1. Tb3Mg11Ru2 in P4/mmm: GGA-PBEsol PBEsol bandgap without the f bands for the valence state in the Hubbard-I approximation 0.0 eV
2. TaMnAs₂F in Ima2, No. 46: HSE theoretical band-gap energy 0.00 eV
3. Hg₃Nb₂O₂F₈ in P1, No. 1: r2SCAN+rVV10 atomic volume 16.3 Å³ per atom
4. NiUO4 in I-4m2: r2SCAN+U crystallographic density D_x 7.19 g/cm^3, energy relative to competing phases 72 meV/atom
5. LuHfRu6B in F-43m: r²SCAN crystallographic density D_x 12.36 g/cm^3, E_coh 6.37 eV atom⁻¹, D(E_F) 1.41 per eV per atom
6. RbPaF₆ in P3̄1c, No. 163: r²SCAN crystallographic density D_x 4.07 g/cm^3, energy relative to competing phases 33 meV/atom, E_coh 5.38 eV atom⁻¹
7. BaPb₂F₆ in P3̄m1, No. 164: PBE0 theoretical minimum direct energy gap 6.88 eV, theoretical SOC-corrected band gap 6.38 eV, crystallographic density D_x 6.71 g/cm^3, energy relative to competing phases 4 meV/atom
8. MoO3 in P21: r2SCAN+rVV10 lowest optic-mode frequency ω_opt,min 154 cm-1, highest phonon frequency at Γ with the non-analytical term correction 1016 cm-1